Computed values

## vertical Mo0.25W0.75Te2/ZrS2 heterostructure of monolayers
r2SCAN+rVV10 with HSE06 band edges results
remark: unreliable, as it has next to no gap; this method failed a lab check: barrier for holes
E_v(ZrS2) - E_v(Mo0.25W0.75Te2): -1.934 eV

## Ge3AsP (C2/m)
DFT-HSE06 results
calculated band gap E_g: 0.49 eV

## TaCu2 (Fd-3m), +1.6% isotropic strain within the (110) plane
DFT-PBEsol results
DOS within ~0.2 eV of E_F: 1.733 states/eV per atom
strain energy: 5.427 meV atom⁻¹
direction-averaged in-plane stress σ_ip (positive for tension): 4.146 GPa

## CsAgTiO3 (C2/c)
DFT-r2SCAN results
electric field gradient (EFG) V_zz at titanium nuclei: 3.14 ×10²¹ V/m²
Ti-site field-gradient asymmetry parameter: 0.46
Ti NQCC (absolute value): 18.8 MHz
maximum titanium nuclear quadrupole resonance (NQR) frequency: 3.93 MHz

## Fe2NiB (Pnma)
r2SCAN+DMFT at 600 K with a fixed double counting, paramagnetic, with an assumed rate for phonons results
electrical resistivity at 600 K from dynamical mean-field theory: 115 uOhm cm

## Al4Sb3As (P21)
r2SCAN+D4 results
volume: 25.2 Å³ per atom

## SiP (C2/m)
r2SCAN+rVV10 results
Si–P nearest-neighbor distance: 2.26 Å

## C4H6Cl2CuN2O2 (Pc)
DFT-HSE06 results
size of the largest magnetic moment inside any copper atomic sphere: 0.69 μ_B

## In2Ga5Sn2 (C2/m)
DFT-r2SCAN results
calculated band gap with SOC: 0.00 eV

## CoRh2Zn (P4/mmm)
MACE-MPA-0 (machine-learned potential) results
softest optical mode frequency at q = 0 (negative if unstable): -33.21 cm-1

## Ag3Zn2In2 (P-1)
DFT-r2SCAN results
electron occupation of the 5p subshell per indium atom: 2.8
indium 5p band centre (filled states only, Fermi level at zero): -3.32 eV

## Ba2CaSe3 (P-3m1)
GLLB-SC results
hole effective mass m_h* harmonically averaged over directions: 0.601 m_0

## ScNi4Ir (F-43m)
DFT-r2SCAN results
⟨q_Bader⟩(Sc): 1.64 e
⟨q_Bader⟩(Ni): -0.18 e
⟨q_Bader⟩(Ir): -0.91 e

## YPd2O4 (I41/a), (110) face
DFT-r2SCAN results
E_surf: 1.66 J m-2

## NiSi2 (Fm-3m)
DFT (LDA) results
softest optical mode frequency at q = 0 (negative if unstable): 313.9 cm-1

## BaAgF5 (P-1), electrons as charge carriers
r2SCAN + spin-orbit coupling results
remark: The undoped crystal's own electrons and holes change the coefficient by 10 μV/K or more up to 10¹⁹ per cm³ at 900 K, and the second set's often at heavier doping and lower temperature too. Those values hang on the gap, and on giving electrons and holes the same relaxation time. r2SCAN usually makes a gap too narrow. HSE06 gives these bands a gap of 2.98 eV; The electrons are so heavy that they may hop rather than move in bands, which the calculation assumes
Seebeck coefficient S at T = 900 K and doping concentration 1e+18 cm⁻³: -226 μV K⁻¹
Seebeck coefficient S at T = 900 K and doping concentration 1e+19 cm⁻³: -630 μV K⁻¹
Seebeck coefficient S at T = 900 K and doping concentration 1e+20 cm⁻³: -442 μV K⁻¹
Seebeck coefficient S at T = 900 K and doping concentration 1e+21 cm⁻³: -241 μV K⁻¹